DFT results

When ZnSiCl6 in R-3 is calculated with PET-MAD-S 1.6 (machine-learned potential), the unit cell volume (hexagonal axes) is 489.3 Å³ and the number of formula units Z is 3.

When β-NaFeO2-type ZnGeN2 is calculated with PET-OMat-S+D3(BJ) (machine-learned potential), the unit cell volume is 183.6 Å³ and the number of formula units Z is 4.

We ran r²SCAN+rVV10 on Zn2AlAsO6 in P-31m and found that its unit cell volume is 107.6 Å³ and its number of atoms in the cell is 10.

When Tl2SiCl6 in Fm-3m is calculated with WC, the unit cell volume (Z = 4) is 877.6 Å³.

We ran DFT-r2SCAN on Ni3Pt9Al4 in Amm2 and found that its unit cell volume (Z = 2) is 444.0 Å³ and its volume per atom is 13.87 Å³.

We ran HSE06+D3 on Cu3Sn2O5 in Cmc2_1 and found that its unit cell volume is 459.2 Å³ and its number of atoms in the cell is 40.

We ran DFT-HSE06 on Cs6OCl4 in R-3c and found that its unit cell volume (hexagonal axes, 66 atoms) is 2646 Å³.

When Li2BaGeO4 in I-42m is calculated with rigid-ion Morse (force field), the unit cell volume (Z = 2) is 208.4 Å³.

When ordered Cd0.5Zn0.5S0.75Te0.25 in Pm is calculated with PET-MAD-S 1.6 (machine-learned potential), the unit cell volume (8 atoms) is 196.2 Å³.

We ran DFT-PBEsol on Sc2HfSiO7 in Cm and found that its unit cell volume is 284.3 Å³ and its number of atoms in the cell is 22.

We ran PET-OMat-S (machine-learned potential) on BaGdGe2 in Cmcm and found that its unit cell volume (Z = 4) is 462.7 Å³.

When BaNi2P4 in I4/mmm is calculated with DFT-PBE, the unit cell volume (14 atoms) is 250.0 Å³.

When Rb4U3NpO12 in I4/mmm is calculated with r²SCAN+U, the unit cell volume is 651.6 Å³ and the number of atoms in the cell is 40.

When KInRuH6 in P312 is calculated with DFT-HSE06, the unit cell volume (Z = 1) is 116.4 Å³ and the volume per atom is 12.94 Å³.

When stishovite (SiO2) in P42/mnm is calculated with DFT-PBEsol, the unit cell volume is 47.42 Å³ and the number of formula units Z is 2.

We ran r²SCAN+D3(BJ) on Sn4TeS7 in Fmm2 and found that its unit cell volume is 1315 Å³, its number of formula units Z is 4 and its volume per atom is 27.39 Å³.

We ran DFT-HSE06 on Li2CuO2 in C2/m and found that its unit cell volume is 91.10 Å³, its number of atoms in the cell is 10 and its volume per atom is 9.110 Å³.

We ran DFT-PBEsol on Mg2Pt in P6_222 and found that its unit cell volume (Z = 6) is 335.2 Å³ and its volume per atom is 18.62 Å³.

We ran DFT-r2SCAN on Ti2Mn2VFeAl2 in P-4m2 (remark: doubtful) and found that its unit cell volume is 113.9 Å³, its number of atoms in the cell is 8 and its volume per atom is 14.24 Å³.

When Cs3AgF4 in Immm is calculated with DFT-r2SCAN, the unit cell volume (16 atoms) is 388.1 Å³ and the volume per atom is 24.25 Å³.

We ran PBE+U on Ba2Sr2Ni3F14 in P-62m and found that its unit cell volume (21 atoms) is 309.5 Å³.

We ran HSE03 on CoNi2 in Cmcm and found that its unit cell volume is 133.7 Å³ and its number of formula units Z is 4.

We ran r²SCAN+SOC on Nb2WAl3 in R-3m and found that its unit cell volume (hexagonal axes) is 291.6 Å³ and its number of formula units Z is 3.

We ran r²SCAN+rVV10 on ZnIn2SeS3 in P2/m and found that its unit cell volume is 332.5 Å³, its number of formula units Z is 2 and its volume per atom is 23.75 Å³.

We ran DFT-r2SCAN on K2S2O7 in P1 and found that its unit cell volume (11 atoms) is 178.1 Å³.

When NbCu in P2/m is calculated with DFT-PBEsol, the unit cell volume is 86.94 Å³ and the number of atoms in the cell is 6.

We ran DFT-HSE06 on MnAl2Si in P6_3/mmc and found that its unit cell volume (8 atoms) is 106.9 Å³.

We ran r²SCAN+rVV10 on Al2Te2Se in Cmc21 and found that its unit cell volume is 1196 Å³, its number of atoms in the cell is 40 and its volume per atom is 29.91 Å³.

When NaLiFe2F6 in Amm2 is calculated with DFT-PBEsol, the unit cell volume (20 atoms) is 213.3 Å³.

When CsKPuCl6 in Cc is calculated with r²SCAN+U, the unit cell volume is 1164 Å³ and the number of formula units Z is 4.

We ran HISS on CdAl4P4Te in R3m and found that its unit cell volume (hexagonal axes) is 675.3 Å³ and its number of formula units Z is 3.

We ran GFN1-xTB (tight binding) on ordered In0.5Al0.5P0.75As0.25 in Cmm2 and found that its unit cell volume is 379.3 Å³ and its number of atoms in the cell is 16.